With DD-r2SCANH with spin-orbit coupling, we obtain for Li₃BiO₄ [I4/mmm, No. 139] a theoretical band gap of 3.3 eV.

With r2SCAN, we obtain for TbPt₃Ge₄ [R-3m, No. 166] a heat of formation of -0.6 eV/atom.

Calculations on Na₄AuCd [I422, No. 97] with PBEsol yield a density of 4.15 g/cm3 and a density of states at the Fermi level of 0.41 per eV per atom.

Calculations on Cs₆Ni₂O₇ [P-1, No. 2] with r2SCAN+rVV10 yield an atomic volume of 22 Å3/atom.

Calculations on the (20-3) surface of Pb3O2I2 [C2/m] with r2SCAN+rVV10 yield a surface energy σ of 0.3 J m⁻².

With r2SCAN+rVV10, we obtain for barium metaantimonate [P-31m, No. 162] a density of 5.63 g/cm3 and a cohesive energy (E_coh) of 4.90 eV/atom.

With PBE, we obtain for 2H-CuYO₂ [P6₃/mmc, No. 194] an atomic volume of 16 Å3/atom.

With PBE, we obtain for Sc₅ZrSi₄ [P4/m, No. 83] an atomic volume of 19 Å3/atom.